Calculated properties

With r²SCAN+rVV10, we obtain for monoclinic Ca3GeSe2S2 (space group Cm) a unit cell volume (Z = 2) of 388.6 Å³.
With PET-OMat-S (machine-learned potential), we obtain for tetragonal CoFeBaAs2 (space group I-4m2) a unit cell volume of 198.9 Å³ and a number of formula units Z of 2.
Calculations on tetragonal Ir4ZrHf3Sb4 (space group P-42m) with PET-OMat-S (machine-learned potential) yield a unit cell volume of 261.2 Å³ and a number of formula units Z of 1.
With PBE+D3(BJ), we obtain for monoclinic Al4S3Se3 (space group P2/m) a unit cell volume (10 atoms) of 197.4 Å³.
With MS-B86bl, we obtain for cubic SnInPd (space group F-43m) a unit cell volume of 264.3 Å³ and a number of atoms in the cell of 12.
With r²SCAN, we obtain for benitoite-type BaSi4O9 a unit cell volume (28 atoms) of 344.2 Å³.
Calculations on hexagonal MoTi2C3 (space group P6_3/mmc) with r²SCAN yield a unit cell volume (12 atoms) of 121.2 Å³.
With EAM (force field), we obtain for body-centered cubic Ta a unit cell volume of 36.02 Å³ and a number of atoms in the cell of 2.
Calculations on rhombohedral Sn4Co2Mn (space group R-3m) with HSE06 yield a unit cell volume (hexagonal axes, Z = 3) of 348.0 Å³ and a volume per atom of 16.57 Å³.
Calculations on Bi7AlGeSi7O28 (space group P1) with B3LYP yield a unit cell volume of 609.0 Å³, a number of atoms in the cell of 44 and a volume per atom of 13.84 Å³.
Calculations on rhombohedral SnCaN2 (space group R-3m) with MS0 yield a unit cell volume (hexagonal axes) of 158.0 Å³ and a number of formula units Z of 3.
Calculations on B1 YSe with PBEsol yield a unit cell volume (Z = 4) of 184.4 Å³ and a volume per atom of 23.05 Å³.
Calculations on tetragonal Sn2Pd (space group I4_1/acd) with r²SCAN+D4 yield a unit cell volume (Z = 16) of 1036 Å³.
Calculations on YRhSn (space group P-62m) with r²SCAN yield a unit cell volume of 188.5 Å³ and a number of formula units Z of 3.
With LDA, we obtain for trigonal AlNbWC (space group P-3m1) a unit cell volume (Z = 2) of 107.8 Å³ and a volume per atom of 13.48 Å³.
Calculations on monoclinic HfSi3C3Sn (space group Cm) with PBEsol yield a unit cell volume of 220.0 Å³, a number of formula units Z of 2 and a volume per atom of 13.75 Å³.